Simulation summary

formula  space group  functional  variation of reflectance R with polarisation at 633 nm [points]
hexagonal LiN2W  P63/mmc  r2SCAN  1
tetragonal ordered Hf0.5Ti0.5N  P4/mmm  r2SCAN+rVV10  5